At the r2SCAN+rVV10 level, Cs2TeI2Br4 in I4/mmm shows an energy above hull (E_hull) of 8 meV per atom, an E_coh of 2.58 eV atom⁻¹, a calculated density of 4.60 g/cc and a formation energy with SOC of -1.137 eV atom⁻¹.
According to MACE-MPA-0 (machine-learned potential), HfTi3C2N2 in Pmmm has a cell volume per atom of 10.5 Å³ per atom.